First-principles data

r2SCAN+rVV10 with HSE06 band edges predicts that cubic PbF2(110) deposited on yellow TlI(010) has a valence offset (film less substrate) of -2.05 eV and a conduction offset (film less substrate) of 1.13 eV.

r2SCAN+rVV10 with HSE06 band edges predicts that orthorhombic PbO(100) deposited on orthorhombic Ca2Ga2O5(010) has a valence offset (film less substrate) of 1.31 eV and a conduction offset (film less substrate) of 0.208 eV.

r2SCAN+rVV10 with HSE06 band edges gives Pmn21 AgCu2PS4(010) on R-3m GeSb2Te4(0001) a valence offset (film less substrate) of -1.29 eV and a conduction offset (film less substrate) of 0.973 eV.

r2SCAN+rVV10 with HSE06 band edges gives tetragonal Sr3Ti2O7(001) deposited on monoclinic Sc2Si2O7(110) a valence offset (film less substrate) of 0.99 eV and a conduction offset (film less substrate) of -1.94 eV.

r2SCAN+rVV10 with HSE06 band edges predicts that rhombohedral KSmS2(10-14) deposited on tetragonal BaTiO3(210), fit 3 (remark: 4f levels left out) has a valence offset (film less substrate) of 1.46 eV and a conduction offset (film less substrate) of 1.27 eV.

r2SCAN+rVV10 with HSE06 band edges predicts that orthorhombic InI(010) deposited on wurtz-stannite AgCd2GaS4(100) has a valence offset (film less substrate) of 1.32 eV and a conduction offset (film less substrate) of 0.507 eV.

r2SCAN+rVV10 with HSE06 band edges predicts that cubic YNiBi(110) deposited on monoclinic Cu2GeSe3(010) has a valence offset (film less substrate) of 0.61 eV and a conduction offset (film less substrate) of 0.34 eV.

r2SCAN+rVV10 with HSE06 band edges predicts that tetragonal CuInS2(103) deposited on anticotunnite Cs2S(100) has a valence offset (film less substrate) of 0.02 eV and a conduction offset (film less substrate) of -2.01 eV.

r2SCAN+rVV10 with HSE06 band edges gives trigonal SrMg2Sb2(10-11) deposited on trigonal GeO2(10-10) a valence offset (film less substrate) of 4.12 eV and a conduction offset (film less substrate) of -0.0153 eV.

r2SCAN+rVV10 with HSE06 band edges gives P-31m BaSb2O6(11-20) on P63/mmc SrAgP(10-12) a valence offset (film less substrate) of -3.85 eV and a conduction offset (film less substrate) of 0.07 eV.

r2SCAN+rVV10 with HSE06 band edges gives orthorhombic LaInO3(001) deposited on hexagonal CaTa4O11(10-12) a valence offset (film less substrate) of 0.679 eV and a conduction offset (film less substrate) of 0.0760 eV.

r2SCAN+rVV10 with HSE06 band edges gives Pa-3 RuSe2(100) on Fm-3m PbS(100) a valence offset (film less substrate) of -0.487 eV and a conduction offset (film less substrate) of 0.296 eV.

r2SCAN+rVV10 with HSE06 band edges gives cubic CdSe(100) deposited on SnSe(010) (Cmcm) a valence offset (film less substrate) of -0.844 eV and a conduction offset (film less substrate) of 0.0571 eV.

r2SCAN+rVV10 with HSE06 band edges gives tetragonal AlInAs2(001) [zincblende (100)] deposited on cubic InP(100), fit 2 (remark: not checked against measurements) a valence offset (film less substrate) of 0.23 eV and a conduction offset (film less substrate) of 0.24 eV.

r2SCAN+rVV10 with HSE06 band edges gives cubic CaSe(100) deposited on 3R-CuCrO2(1-102) a valence offset (film less substrate) of 0.287 eV and a conduction offset (film less substrate) of -0.127 eV.

r2SCAN+rVV10 with HSE06 band edges gives Fm-3m PbF2(111) on P21/c TaON(100) a valence offset (film less substrate) of -1.02 eV and a conduction offset (film less substrate) of 1.33 eV.

r2SCAN+rVV10 with HSE06 band edges predicts that Immm Sr2PdO3(101) on P63/mmc WSe2(0001) has a valence offset (film less substrate) of 0.14 eV and a conduction offset (film less substrate) of 0.76 eV.

r2SCAN+rVV10 with HSE06 band edges gives hexagonal LiO(0001) deposited on hexagonal MoTe2(0001) a valence offset (film less substrate) of -0.0571 eV and a conduction offset (film less substrate) of 3.10 eV.

r2SCAN+rVV10 with HSE06 band edges gives cubic InP(110) deposited on skutterudite IrAs3(110) a valence offset (film less substrate) of -1.42 eV and a conduction offset (film less substrate) of -0.77 eV.

r2SCAN+rVV10 with HSE06 band edges gives P21/c Sr2B2O5(101) on P42/mnm GeO2(100) a valence offset (film less substrate) of 3.08 eV and a conduction offset (film less substrate) of 5.50 eV.

DFT-HSE06 gives F-43m CdSe(110) on P-4m2 CdZnTe2(100) [zincblende (110)], fit 3 (remark: this method missed its lab check) a valence offset (film less substrate) of -0.79 eV and a conduction offset (film less substrate) of -0.93 eV.

r2SCAN+rVV10 with HSE06 band edges predicts that Nowotny–Juza LiZnP(110) deposited on cubic PoO2(110) has a valence offset (film less substrate) of 2.07 eV.

r2SCAN+rVV10 with HSE06 band edges gives cubic ZnGa2O4(111) deposited on rhombohedral InF3(01-12) a valence offset (film less substrate) of 4.01 eV and a conduction offset (film less substrate) of 1.99 eV.

r2SCAN+rVV10 with HSE06 band edges gives trigonal ZrS2(0001) deposited on rhombohedral BaSnF6(11-20) a valence offset (film less substrate) of 4.13 eV and a conduction offset (film less substrate) of -1.95 eV.

r2SCAN+rVV10 with HSE06 band edges predicts that F-43m GaAs(110) on Fm-3m CeO2(110) has a valence offset (film less substrate) of 2.59 eV and a conduction offset (film less substrate) of 0.414 eV.

r2SCAN+rVV10 with HSE06 band edges predicts that cubic PbS(100) deposited on tetragonal GeO2(100) has a valence offset (film less substrate) of 4.02 eV.

r2SCAN+rVV10 with HSE06 band edges predicts that rhombohedral LaAlO3(10-14) deposited on cubic ZnS(110) has a valence offset (film less substrate) of -2.08 eV and a conduction offset (film less substrate) of -0.237 eV.

r2SCAN+rVV10 with HSE06 band edges predicts that tetragonal TeO2(101) deposited on rhombohedral SrNiF6(11-20) has a valence offset (film less substrate) of 2.51 eV and a conduction offset (film less substrate) of 2.80 eV.

r2SCAN+rVV10 with HSE06 band edges predicts that trigonal Mg3Sb2(0001) deposited on cubic Ge(110), fit 2 has a valence offset (film less substrate) of -0.413 eV and a conduction offset (film less substrate) of -0.566 eV.

r2SCAN+rVV10 with HSE06 band edges predicts that Fm-3m RbI(110) on P4mm PbTiO3(210) has a valence offset (film less substrate) of -0.10 eV and a conduction offset (film less substrate) of 1.64 eV.

DFT-HSE06 predicts that cubic CuBr(100) deposited on tetragonal ZnSiAs2(100), fit 3 (remark: not checked against measurements) has a valence offset (film less substrate) of 0.28 eV and a conduction offset (film less substrate) of 0.77 eV.

r2SCAN+rVV10 with HSE06 band edges predicts that rhombohedral MgPSe3(0001) deposited on cubic perovskite RbCaF3(110) has a valence offset (film less substrate) of 2.99 eV and a conduction offset (film less substrate) of -2.73 eV.